Simulation summary

With r²SCAN, we obtain for orthorhombic Cu<sub>5</sub>GaSi [Cmcm] an E<sub>f</sub> of -0.02 eV/atom.